Ba$_{2}$NiO$_{4}$ [No. 139] was studied in r2SCAN+U, where its constant-volume heat capacity at 50 K equals 30.1 J/(mol K), its constant-volume heat capacity at 100 K equals 77.7 J/(mol K), its constant-volume heat capacity at 200 K equals 133.0 J/(mol K), its constant-volume heat capacity at 298 K equals 153.3 J/(mol K), its constant-volume heat capacity at 600 K equals 168.7 J/(mol K) and its constant-volume heat capacity at 1000 K equals 172.2 J/(mol K).
half-Heusler CaAuBi was studied in r2SCAN, quasi-harmonic to first order, at constant pressure, with the electrons' part, if any, where its r2SCAN isobaric heat capacity at room temperature equals 75.3 J/(mol K).
Within r2SCAN, ScNiIn [No. 189] is found to have an E above hull of 14 meV/atom, a cohesive energy of 4.21 eV per atom, a total density of states (TDOS) at E$_{F}$ of 0.84 per eV per atom, an unrenormalised electronic heat capacity coefficient of 5.91 mJ/(mol K²) and a ρ of 6.86 g/cm3.
Within r2SCAN+U, Sr3YCr2O8 [P1] is found to have an entropy of lattice vibrations at 50 K of 15 J/(mol K), an entropy of lattice vibrations at 100 K of 71 J/(mol K), an entropy of lattice vibrations at 200 K of 195 J/(mol K), an entropy of lattice vibrations at 298 K of 297 J/(mol K), an entropy of lattice vibrations at 600 K of 514 J/(mol K) and an entropy of lattice vibrations at 1000 K of 685 J/(mol K).
Within r2SCAN, ScAl$_{2}$Sn [No. 139] is found to have an E above hull of 96 meV/atom, a cohesive energy of 3.96 eV per atom, a total density of states (TDOS) at E$_{F}$ of 0.31 per eV per atom, an unrenormalised electronic heat capacity coefficient of 2.92 mJ/(mol K²), a ρ of 4.68 g/cm3 and a ΔE$_{f}$ with SOC of -0.342 eV per atom.
RhNiSi$_{4}$ [No. 166] was studied in PBEsol+DMFT, where its γ equals 2.454 mJ/(mol K²).
Within PBEsol+DMFT, full-Heusler ZrCo$_{2}$Ga [No. 225] is found to have a γ of 24.020 mJ/(mol K²).
Within r2SCAN, Tb$_{3}$Ga$_{5}$ [No. 62] is found to have an E above hull of 25 meV/atom, a total density of states (TDOS) at E$_{F}$ of 0.46 per eV per atom, an unrenormalised electronic heat capacity coefficient of 8.64 mJ/(mol K²) and a ρ of 8.11 g/cm3.
Na2LiY3Se6 [C2/m] was studied in r2SCAN+rVV10, where its constant-volume heat capacity at 50 K equals 100 J/(mol K), its constant-volume heat capacity at 100 K equals 211 J/(mol K), its constant-volume heat capacity at 200 K equals 272 J/(mol K), its constant-volume heat capacity at 298 K equals 287 J/(mol K), its constant-volume heat capacity at 600 K equals 296 J/(mol K) and its constant-volume heat capacity at 1000 K equals 298 J/(mol K).
Within PBEsol+DMFT, BaNi$_{3}$P$_{2}$(100) [No. 12] (6.6 Å film) is found to have a γ of 8.970 mJ/(mol K²).
TaNi$_{3}$ [No. 59] was studied in r2SCAN, where its entropy of lattice vibrations at 50 K equals 7.2 J/(mol K), its entropy of lattice vibrations at 100 K equals 32.8 J/(mol K), its entropy of lattice vibrations at 200 K equals 83.2 J/(mol K), its entropy of lattice vibrations at 298 K equals 118.8 J/(mol K), its entropy of lattice vibrations at 600 K equals 186.0 J/(mol K) and its entropy of lattice vibrations at 1000 K equals 236.4 J/(mol K).
Zr$_{8}$CoNi$_{2}$ [No. 139] was studied in r2SCAN, where its E above hull equals 114 meV/atom, its cohesive energy equals 5.52 eV per atom, its total density of states (TDOS) at E$_{F}$ equals 0.86 per eV per atom, its unrenormalised electronic heat capacity coefficient equals 22.3 mJ/(mol K²) and its ρ equals 6.89 g/cm3.
Within r2SCAN, L21 Fe$_{2}$MnGe is found to have an E above hull of 132 meV/atom, a cohesive energy of 4.10 eV per atom, a total density of states (TDOS) at E$_{F}$ of 0.58 per eV per atom, an unrenormalised electronic heat capacity coefficient of 5.48 mJ/(mol K²) and a ρ of 8.18 g/cm3.
Within r2SCAN, InV$_{2}$O$_{5}$ [No. 63] is found to have an E above hull of 59 meV/atom, a cohesive energy of 5.60 eV per atom, a total density of states (TDOS) at E$_{F}$ of 0.20 per eV per atom, an unrenormalised electronic heat capacity coefficient of 3.84 mJ/(mol K²) and a ρ of 5.10 g/cm3.
Within r2SCAN, Mg$_{2}$Sn$_{3}$O$_{8}$ [No. 12] is found to have an entropy of lattice vibrations at 50 K of 12 J/(mol K), an entropy of lattice vibrations at 100 K of 47 J/(mol K), an entropy of lattice vibrations at 200 K of 139 J/(mol K), an entropy of lattice vibrations at 298 K of 225 J/(mol K), an entropy of lattice vibrations at 600 K of 417 J/(mol K) and an entropy of lattice vibrations at 1000 K of 575 J/(mol K).
Within r2SCAN, Ag$_{3}$Se$_{2}$ [No. 12] is found to have an E above hull of 54 meV/atom, a cohesive energy of 2.80 eV per atom, a total density of states (TDOS) at E$_{F}$ of 0.61 per eV per atom, an unrenormalised electronic heat capacity coefficient of 7.20 mJ/(mol K²) and a ρ of 7.85 g/cm3.